{"formula": "BaSrTeSe", "sg": "R3m", "case": "(10-11) surface, ending in half a plane of Te over Ba, from the bulk band edges", "xc": "HSE06 hybrid DFT", "surface EA [eV]": 2.8}
{"formula": "BaGaSbO5", "sg": "C2/c", "case": "(110) surface, ending in O over Ba, from the bulk band edges", "xc": "HSE06 hybrid DFT", "surface EA [eV]": 3.2}
{"formula": "yttrium scandate", "sg": "P63cm", "case": "(11-20)-oriented surface, top layer Sc3O6, then Y6O6, from the bulk band edges", "xc": "HSE06 hybrid DFT", "surface EA [eV]": 1.7}
{"formula": "hafnium monosulfide", "sg": "I41md", "case": "(1 0 0)-oriented surface, 11.8 Å film", "xc": "r2SCAN meta-GGA", "surface EA [eV]": 4.1}
{"formula": "InGa7Sb8", "sg": "F-43m", "case": "(110) surface, ending in InGa3Sb4 over Ga4Sb4, from the bulk band edges", "xc": "HSE06 hybrid DFT", "surface EA [eV]": 4.1}
{"formula": "Zr5Se4", "sg": "I4/m", "case": "(0 0 1)-oriented surface, 3.6 Å film", "xc": "r2SCAN meta-GGA", "surface EA [eV]": 3.4}
{"formula": "Rb4OBr2", "sg": "I4/mmm", "case": "(1 0 0)-oriented surface, 13.5 Å film", "xc": "HSE03", "surface EA [eV]": 1.5}
{"formula": "orthorhombic calcium titanate", "sg": "Pnma", "case": "(0 0 1)-oriented surface, top layer 2 O, then O, from the bulk band edges", "xc": "r2SCAN meta-GGA", "surface EA [eV]": 3.7}
{"formula": "Ag2MgSiSe3S", "sg": "Cm", "case": "(0 0 1)-oriented surface, top layer a half-occupied layer of Ag, then Se, from the bulk band edges", "xc": "HSE06 hybrid DFT", "surface EA [eV]": 3.5}
{"formula": "AgBS2", "sg": "I-42d", "case": "(1 0 3)-oriented surface, top layer S, then B, from the bulk band edges", "xc": "HSE06 hybrid DFT", "surface EA [eV]": 3.7}
{"formula": "In4As3P", "sg": "Pmm2", "case": "(010) surface, ending in InAs over InAs and InAs, from the bulk band edges", "xc": "HSE06 hybrid DFT", "surface EA [eV]": 4.6}
{"formula": "AgIn2AsS2", "sg": "I-4m2", "case": "(0 0 1)-oriented surface, top layer a half-occupied layer of Ag, then S, from the bulk band edges", "xc": "r²SCAN+rVV10", "surface EA [eV]": 5.2}
{"formula": "Fe2Se3S", "sg": "Pm", "case": "(100) surface, ending in Se over Fe, from the bulk band edges", "xc": "r2SCAN meta-GGA", "surface EA [eV]": 4.9}
{"formula": "Sr3Cu2Sc2O5S2", "sg": "I4/mmm", "case": "(1 0 3)-oriented surface, top layer ScO (out of CuScO2), then O, from the bulk band edges", "xc": "r2SCAN meta-GGA", "surface EA [eV]": 1.2}
{"formula": "barium tetrafluoroborate", "sg": "C2/m", "case": "(0 0 1)-oriented surface, top layer 2 F, then B, from the bulk band edges", "xc": "HSE06 hybrid DFT", "surface EA [eV]": 0.9}
{"formula": "Ba7CaIr2O12", "sg": "R32", "case": "(01-12)-oriented surface, top layer BaCa (out of Ba3Ca), then O and O, from the bulk band edges", "xc": "HSE06 hybrid DFT", "remark": "The ionisation energy lies outside the usual range, so it may be wrong", "surface EA [eV]": 0.3}
{"formula": "Li2BrI", "sg": "Cm", "case": "(010) surface, 8.6 Å film", "xc": "DFT-LDA", "surface EA [eV]": 2.1}
{"formula": "Al2GeO5", "sg": "Cmcm", "case": "(1 0 0)-oriented surface, top layer Al2GeO5, then Al2GeO5, from the bulk band edges", "xc": "HSE06 hybrid DFT", "surface EA [eV]": 2.0}